DFT results

When Sc4Np4O11 (Pm) is calculated with r2SCAN, the magnetic moment is 0.00 μB/formula unit.
When orthorhombic BaSi₃P₄Se (I2₁2₁2₁) is calculated with r2SCAN+rVV10, the total spin moment is 0.00 μB/formula unit.
We ran HSE06 on LuOCl (P4/nmm) and found that its total magnetic moment per formula unit is 0.00 μB.
When orthorhombic Ba₂CaO₃ (Fddd) is calculated with r2SCAN, the total spin moment per formula unit is 0.00 μB.
We ran r2SCAN on hexagonal Sc₃Hf₂Sn₃ (P6₃/mcm) and found that its net magnetic moment is 0.00 μB per formula unit.
When orthorhombic TiV₂O₄ (Cmmm) is calculated with r2SCAN+U, the magnetic moment per formula unit is 0.00 μB.
When hexagonal Ca₂La₃Ge₅ (P6₃/mmc) is calculated with r2SCAN, the net magnetic moment per f.u. is 0.00 μB.
When hexagonal VCrIr₃Co₃ (P6̄m2) is calculated with mBEEF (remark: doubtful; another spin order may be lower), the magnetic moment is 2.14 μB per formula unit.
We ran vdW-DF-cx on Te2Se (P63mc) and found that its magnetic moment per formula unit is 0.00 μB.
We ran PBE on hexagonal Lu₂CrAl₃ (P6₃/mmc) (remark: another spin order may be lower) and found that its total magnetic moment per formula unit is 2.74 μB.
We ran r2SCAN+rVV10 on Ba2Sb (I4/mmm) and found that its magnetic moment is 0.00 μB per formula unit.
We ran r2SCAN on hexagonal Co₇Ge₄ (P6₃/mmc) and found that its net magnetic moment is 6.17 μB per formula unit.
When tetragonal LaRuSi₃ (I4mm) is calculated with r2SCAN, the net moment is 0.00 μB/formula unit.
When monoclinic FeNi₅ (P2/m) is calculated with PBEsol (remark: another spin order may be lower), the total magnetic moment per formula unit is 5.96 μB.
When orthorhombic K₂TiO₂Se (Cmcm) is calculated with r2SCAN+rVV10, the total spin moment per formula unit is 0.00 μB.
When tetragonal NdBiBr (P4/nmm) is calculated with r2SCAN+rVV10 (remark: 4f moments left out), the magnetic moment per formula unit is 0.00 μB.
When monoclinic HfMo₂O₈ (C2/m) is calculated with vdW-DF3-opt2, the magnetic moment per formula unit is 0.00 μB.
We ran LDA on orthorhombic Nb₅Ge (Cmmm) and found that its magnetic moment per formula unit is 0.00 μB.
We ran rev-vdW-DF2 on orthorhombic TiOBr (Pmmn) and found that its magnetic moment is 0.00 μB/formula unit.
When hexagonal VSSe (P6₃mc) is calculated with r2SCAN+rVV10 (remark: other calculations of this phase find no net moment), the total spin moment is 1.03 μB per formula unit.
We ran r2SCAN+U on Ra2CuWO6 (I4/mmm) and found that its net moment is 0.00 μB/formula unit.
When tetragonal Li₂BaSnS₄ (I4̄2m) is calculated with PBE, the magnetic moment is 0.00 μB per formula unit.
When monoclinic Co₂PdNi₆ (C2/m) is calculated with r2SCAN+SOC (remark: another spin order may be lower), the total magnetic moment per formula unit is 8.30 μB.
We ran optB86b-vdW on rhombohedral Tl₂Zr(BO₃)₂ (R3̄m) and found that its total spin moment is 0.00 μB per formula unit.